Calculated properties

## triclinic FeSnF4 [No. 2]
r²SCAN+U results
formation energy from the elements: -2.46 eV/atom

## orthorhombic BaPb3Se4 [No. 65], cell parameters taken from BaPb3S4
r²SCAN results
lowest ω_opt(Γ) (< 0 if imaginary): 34.37 cm⁻¹

## monoclinic BaZnIn4 [No. 11], Ba-site Sr, 1 in every 4 substituted
vdW-DF-cx results
remark: doubtful: it includes the strain energy of another functional's geometry
substitution energy E_sub: 0.23 eV

## F-43m ZnTe(110) on P41212 SiO2(100)
r²SCAN+rVV10 with HSE06 band edges results
valence band discontinuity ΔEv (positive if higher in ZnTe): 3.06 eV
conduction band discontinuity ΔEc (positive if higher in ZnTe): -2.46 eV

## tetragonal YTiN [No. 129]
r²SCAN results
mass density: 5.188 g/cm3
average nearest-neighbor distance ⟨dNN⟩: 2.148 Å
lattice parameter a: 3.456 Å
lattice constant c: 8.083 Å
average nearest-neighbor distance at the 6-coordinate N site: 2.372 Å

## tetragonal Pb2InI5 [No. 140]
r²SCAN+rVV10 results
bulk modulus K: 21 GPa

## cubic Fr2NaCeBr6 [No. 225]
r²SCAN+U results
highest Br NQR frequency: 22.2 MHz

## monoclinic Sr5Ti2N6 [No. 15], N-site O, crystallographic site 8f, atomic coordinates (0.06, 0.48, 0.38)
r²SCAN with HSE06 band edges results
remark: further charges may be stable
(+1/0) CTL above the VBM: 2.21 eV

## tetragonal Ta2B [No. 136]
Meep, on r²SCAN results
WGP extinction ratio at 365 nm: 33.3 dB
transmission of the wire grid at 365 nm: 64 %

## Sr4In3Ge [Pmm2]
r²SCAN results
ηQ(Ge): 0.96

## monoclinic Ca4BiTe2Br [No. 3]
r²SCAN results
mean atomic volume: 32.4 A^3/atom

## tetragonal Ca2La4Sb3N2 [No. 139]
r²SCAN+rVV10 results
electronic density of states N(EF) with SO coupling: 0.28 per eV per atom

## hexagonal Y3Ir2AgIn3 [No. 189]
r²SCAN results
bulk modulus K: 103 GPa

## orthorhombic Ca3Ge2Si2 [No. 71]
r²SCAN results
germanium electric field gradient (Vzz): -9.78 ×10²¹ V/m²
ηQ(Ge): 0.09
Ge NQCC (absolute value): 46.3 MHz
highest Ge NQR frequency: 7.72 MHz
silicon electric field gradient (Vzz): -3.06 ×10²¹ V/m²
ηQ(Si): 0.05

## triclinic Ac6CrGe2S14 [No. 1]
r²SCAN+rVV10 results
mean atomic volume: 25.3 A^3/atom

## orthorhombic Ti2N2S [No. 36]
r²SCAN results
remark: without LO-TO splitting
highest optical phonon frequency at Γ: 787 cm⁻¹